First-principles data

Q: What does r2SCAN give for La5Rh2Au5 intermetallic (C2/m)?
A: The volume-normalized absorption cross section of a small nanosphere in water (400–700 nm) is 20 μm²/μm³ and the volume-normalized absorption cross section of a small nanosphere in water (700–1350 nm) is 6.7 μm²/μm³.

Q: What does r2SCAN give for MgCu2-type TmAl2?
A: The volume-normalized absorption cross section of a small nanosphere in water (400–700 nm) is 11 μm²/μm³ and the volume-normalized absorption cross section of a small nanosphere in water (700–1350 nm) is 3.9 μm²/μm³.

Q: What does r2SCAN give for ZrPdZn intermetallic (P-62m)?
A: The volume-normalized absorption cross section of a small nanosphere in water (400–700 nm) is 15 μm²/μm³ and the volume-normalized absorption cross section of a small nanosphere in water (700–1350 nm) is 5.6 μm²/μm³.

Task: estimate the r2SCAN result for Pd2V3TeS6 (P-62m).
Answer: volume-normalized absorption cross section of a small nanosphere in water (400–700 nm) 15 μm²/μm³ and volume-normalized absorption cross section of a small nanosphere in water (700–1350 nm) 6.0 μm²/μm³

Task: estimate the r2SCAN result for praseodymium aluminum silicide (Pr3Al4Si6) (P-3m1).
Answer: volume-normalized absorption cross section of a small nanosphere in water (400–700 nm) 12 μm²/μm³ and volume-normalized absorption cross section of a small nanosphere in water (700–1350 nm) 6.5 μm²/μm³

Task: estimate the r2SCAN result for Zr2Pt9Sb (P4/mmm).
Answer: volume-normalized absorption cross section of a small nanosphere in water (400–700 nm) 7.6 μm²/μm³ and volume-normalized absorption cross section of a small nanosphere in water (700–1350 nm) 2.5 μm²/μm³

Q: What does r2SCAN give for iron chromium germanide (Fe2CrGe) (F-43m)?
A: The volume-normalized absorption cross section of a small nanosphere in water (400–700 nm) is 12 μm²/μm³ and the volume-normalized absorption cross section of a small nanosphere in water (700–1350 nm) is 3.2 μm²/μm³.

Task: estimate the r2SCAN result for Y3Ga5 intermetallic (Cmcm).
Answer: volume-normalized absorption cross section of a small nanosphere in water (400–700 nm) 16 μm²/μm³ and volume-normalized absorption cross section of a small nanosphere in water (700–1350 nm) 5.7 μm²/μm³